DFT results

MoAlB4 (P6/mmm, hexagonal), uniaxial strain ∥ [1-100]: -2.4%, transverse dimensions constant
functional: r2SCAN meta-GGA
remark: without LO-TO splitting
highest-frequency Γ mode without LO–TO splitting: 969 cm⁻¹

AgCuCdSiS4 (I-4, tetragonal), Mg replacing Cu, at the chemical potential limit most favorable to the defect
functional: r2SCAN with HSE06 band edges
formation energy with the Fermi level at midgap: 0.68 eV

Ca2Mg5Si8O22(OH)2 (C2/m)
functional: r2SCAN meta-GGA
C46: 1.7 GPa

Zr2Ni12Si7 (P-3), Zn substituting for Si (6-fold site), 1 in 14
functional: WC
remark: doubtful: it includes the strain energy of another functional's geometry
substitution energy: 1.04 eV

film of monoclinic XeF4(100) on trigonal TiS2(0001)
functional: r2SCAN+rVV10 with HSE06 band edges
valence band step from TiS2 to XeF4: -3.42 eV
conduction band step from TiS2 to XeF4: 0.61 eV

Ba2PuO2(AsO4)2 (C2/m, monoclinic)
functional: r2SCAN meta-GGA
volume: 16.7 Å³/atom

Ba2UCmO6 (Fm-3m, cubic)
functional: r2SCAN+U
volume: 17.5 Å³/atom

Sn(NH2)2F2 (C2/m), at 300 K
functional: r2SCAN+rVV10
median mean free path of heat-carrying phonons: 21 nm
median group velocity of heat-carrying phonons: 4.1 km s⁻¹
median relaxation time of heat-carrying phonons: 5.5 ps

Al8SbAs7 (F-43m), Al migration by the interstitial mechanism, charge: 3, path: the easiest
functional: r2SCAN on a learned potential's paths
migration energy: 1.20 eV

(111)-oriented La2MgO4 surface (Cmce, orthorhombic), Mg2O2 termination above O, from the bulk band edges
functional: HSE06 hybrid DFT
E_vac − E_VBM: 5.97 eV

SrLuCuSe3 (Cmcm, orthorhombic), Te replacing Se (5-fold site), 1 out of 18
functional: MACE-MPA-0 (machine-learned potential)
substitution energy: 0.83 eV

LaYZn2As2O2 (P4mm, tetragonal), vacant Zn site, at the chemical potential limit most favorable to the defect
functional: r2SCAN with HSE06 band edges
remark: further charges may be stable
formation energy with the Fermi level at midgap: 0.10 eV

SrAu2Si2 (I4/mmm, tetragonal), dilute As impurity
functional: r2SCAN meta-GGA
remark: it replaces Si
ΔH_sol at saturation: 0.49 eV
ΔV on adding the solute: 8.1 Å³ per solute atom

YSeO3F (P21/m, monoclinic), -1.5% uniaxial strain parallel to [100]
functional: SCAN0
calculated lowest direct bandgap: 6.547 eV

Li2HfN2 (P-3m1, trigonal)
functional: r2SCAN meta-GGA
absolute value of eQV_zz/h at the hafnium nucleus: 488 MHz
frequency of the uppermost Hf NQR line: 105 MHz
electric field gradient Vzz at N: 0.35 ×10²¹ V/m²
asymmetry parameter η of the N EFG tensor: 0.00
absolute value of eQV_zz/h at the nitrogen nucleus: 0.174 MHz
frequency of the uppermost N NQR line: 0.130 MHz

In6SbO12 (R-3, rhombohedral)
functional: r2SCAN meta-GGA
Bader volume averaged over In sites: 11.7 Å3
Bader volume averaged over Sb sites: 9.1 Å3
Bader volume averaged over O sites: 12.9 Å3